First-principles data

At the DFT-LDA level, LiCd₂GaSe₄ (space group I4̄) shows a unit cell volume of 394.8 Å³ and a number of formula units Z of 2.
According to GGA-PBE, AlCl₃ (aluminium chloride) (space group Pm3̄m) has a unit cell volume (Z = 1) of 103.3 Å³.
At the B3LYP level, CsCl-type TiRu shows a volume of the unit cell of 29.40 Å³, a number of atoms in the cell of 2 and a volume per atom of 14.70 Å³.
According to GGA-PBEsol, ScLa2Zn3 (space group P4/mmm) has a volume of the unit cell of 134.5 Å³, a number of formula units Z of 1 and a volume per atom of 22.41 Å³.
At the AM05 level, Sn2SiGeSe6 (space group R3) shows a unit-cell volume (hexagonal axes) of 727.5 Å³, a number of formula units Z of 3 and a volume per atom of 24.25 Å³.
According to r2SCAN+rVV10, CsPb₂AlCl₈ (space group P1̄) has a volume of the conventional unit cell (Z = 1) of 342.8 Å³.
At the r2SCAN+D4 level, (As₄S₄)(NH₃)₂ (space group C2) shows a cell volume (Z = 2) of 593.9 Å³.
At the r²SCAN level, InAl₂GaAs₂Bi₂ (space group Cm) shows a unit cell volume of 456.7 Å³ and a number of atoms in the cell of 16.
At the r2SCAN+U+rVV10 level, Fr2WOCl5 (space group I4mm) shows a cell volume V of 540.7 Å³ and a number of formula units Z of 2.
At the rev-vdW-DF2 level, vacancy-ordered double perovskite cesium hexabromopalladate(IV) shows a unit cell volume (36 atoms) of 1187 Å³.
At the SevenNet-0 (machine-learned potential) level, Ta₄WTiC₆ (space group C2/m) shows a unit-cell volume (24 atoms) of 263.0 Å³ and a volume per atom of 10.96 Å³.
According to r²SCAN, yttrium orthoaluminate perovskite has a cell volume of 203.6 Å³, a number of atoms in the cell of 20 and a volume per atom of 10.18 Å³.
According to PET-OMAD-S (machine-learned potential), half-Heusler HfRhBi has a volume of the conventional unit cell of 254.3 Å³ and a number of formula units Z of 4.
At the r2SCAN+D4 level, CdI2-type zirconium ditelluride shows a cell volume V of 94.59 Å³ and a number of atoms in the cell of 3.
According to r²SCAN, Fr₂CsI₃Cl₆ (space group C2/m) has a cell volume V (Z = 2) of 891.1 Å³.
At the r2SCAN+rVV10 level, Cs₆Au₂BrCl₃ (space group C2/m) shows a cell volume of 1049 Å³, a number of formula units Z of 2 and a volume per atom of 43.70 Å³.
According to GGA-PBEsol, Hf₂TaN₂ (space group R3m) has a volume of the unit cell (hexagonal axes, 15 atoms) of 195.8 Å³.
At the r²SCAN level, LaPd₂ (space group Pnma) shows a unit cell volume of 257.5 Å³ and a number of atoms in the cell of 12.
At the MACE-MPA-0 (machine-learned potential) level, MgZnO₂ (space group R3̄m) shows a unit cell volume (hexagonal axes) of 118.8 Å³, a number of atoms in the cell of 12 and a volume per atom of 9.900 Å³.
According to GGA-PBE, GeO (germanium monoxide) (space group Fm3̄m) has a unit cell volume of 108.2 Å³ and a number of atoms in the cell of 8.
At the optB86b-vdW level, NbWMn₂ (space group Fm3̄m) shows a unit cell volume of 218.3 Å³ and a number of atoms in the cell of 16.
According to r²SCAN, FeSi-type osmium monosilicide (space group P2₁3) has a unit cell volume of 107.8 Å³ and a number of formula units Z of 4.
According to PBE+D3(BJ), GaAlNBi (space group Pmm2) has a volume of the unit cell of 78.50 Å³ and a number of atoms in the cell of 4.
According to r2SCAN+U, FrMnF₄·2H₂O (space group C2/c) has a volume of the conventional unit cell (Z = 4) of 639.4 Å³ and a volume per atom of 13.32 Å³.